* Zr4GaC [P4/mcc]: LDA unit cell volume (Z = 2) 200.6 Å³, volume per atom 16.71 Å³
* ThFeC2 [Cc, monoclinic]: r2SCAN unit cell volume 212.2 Å³, number of formula units Z 4
* A15 Cr3Rh [Pm-3n, cubic]: PBEsol cell volume (Z = 2) 95.62 Å³, volume per atom 11.95 Å³
* Pb4CdS3Se2 [I4mm, tetragonal]: MACE-MPA-0 (machine-learned potential) cell volume 544.2 Å³, number of formula units Z 2
* Sc7Au2Te2 [Imm2]: r2SCAN+rVV10 unit-cell volume 501.8 Å³, number of formula units Z 2
* Al3As2Sb [P3m1, trigonal]: PET-OMAD-S (machine-learned potential) conventional cell volume (Z = 1) 149.2 Å³
* W3Ru3AgAl [Pmm2, orthorhombic]: TM conventional cell volume 119.8 Å³, number of atoms in the cell 8
* Sc4HfZrCo6 [I4/mmm, tetragonal]: SevenNet-0 (machine-learned potential) unit cell volume 371.1 Å³, number of formula units Z 2
* Bi2SnSe4 [R-3m, rhombohedral]: HSE06+D3 cell volume (hexagonal axes, 21 atoms) 566.6 Å³
* B2 MnAu: PBE cell volume V 32.70 Å³, number of atoms in the cell 2
* SrK2SiS3Se [P1, triclinic]: r2SCAN volume of the unit cell (Z = 1) 213.7 Å³, volume per atom 26.71 Å³
* Y3SiO [Pnma, orthorhombic]: r2SCAN volume of the conventional unit cell (20 atoms) 416.6 Å³